Calculated properties

* cubic TiSrO3: SevenNet-0 (machine-learned potential) conventional cell volume (5 atoms) 61.35 Å³, volume per atom 12.27 Å³
* cubic KBH4 (F-43m): GGA-PBE (remark: doubtful) cell volume 295.4 Å³, number of atoms in the cell 24
* Al3Ru6Nb2Ti (Immm): MACE-MPA-0 (machine-learned potential) unit cell volume 352.6 Å³, number of formula units Z 2
* Cs2Au3Se2Cl (R-3m): GGA-PBE unit-cell volume (hexagonal axes) 903.8 Å³, number of atoms in the cell 24
* CaCu5-type Ir5Th: GGA-PBEsol unit cell volume (6 atoms) 104.0 Å³
* HfGe (Pnma): r2SCAN+D3(BJ) cell volume 143.2 Å³, number of atoms in the cell 8
* CaB4 (P4/mbm): r²SCAN volume of the unit cell 208.8 Å³, number of atoms in the cell 20, volume per atom 10.44 Å³
* Mo3Ta2 (R-3m): GGA-PBEsol unit cell volume (hexagonal axes, Z = 3) 242.4 Å³, volume per atom 16.16 Å³
* Ni2Ge (P-62m): GGA-PBEsol cell volume V (9 atoms) 104.4 Å³, volume per atom 11.60 Å³
* RhBO3 (R-3c): r²SCAN unit cell volume (hexagonal axes, Z = 6) 270.3 Å³
* tetragonal Mo5Si3 (I4/mcm): LAK conventional cell volume (Z = 4) 466.6 Å³
* NiLiO2 (I41/amd): GGA-PBE cell volume V 133.7 Å³, number of atoms in the cell 16
* ordered Hf0.25Zr0.25Ti0.5N (Cccm): GGA-PBE cell volume (32 atoms) 346.5 Å³
* MnInP2O8 (P-1): r2SCAN+U unit cell volume (Z = 1) 138.1 Å³
* AuK2PCl6 (Fm-3m): PET-OMat-S (machine-learned potential) unit cell volume 1057 Å³, number of atoms in the cell 40
* SnNiLaLi (F-43m): BEEF-vdW cell volume V 319.7 Å³, number of formula units Z 4
* GeSi2O6 (C2): SevenNet-l3i5+D3(BJ) (machine-learned potential) unit cell volume 233.1 Å³, number of formula units Z 2, volume per atom 12.95 Å³
* Th2SrNa2N4 (R-3m): r2SCAN+rVV10 volume of the unit cell (hexagonal axes, 27 atoms) 452.8 Å³, volume per atom 16.77 Å³
* MoW3S4Se4 (P3m1): PBE+D3(BJ) volume of the conventional unit cell 222.2 Å³, number of formula units Z 1
* MoLaCdTlO6 (F-43m): PET-OMat-S (machine-learned potential) unit cell volume (Z = 4) 574.6 Å³, volume per atom 14.36 Å³
* IrB (Cmcm): PET-OMAD-S (machine-learned potential) cell volume V 81.46 Å³, number of formula units Z 4
* Al6OsFe2Ti2Hf (Cm): MACE-MPA-0 (machine-learned potential) unit cell volume (24 atoms) 349.0 Å³
* RhIrAl (Fmmm): SevenNet-0 (machine-learned potential) unit cell volume 365.4 Å³, number of formula units Z 8
* tistarite (Ti2O3): GGA-PBEsol unit-cell volume (hexagonal axes, Z = 6) 305.1 Å³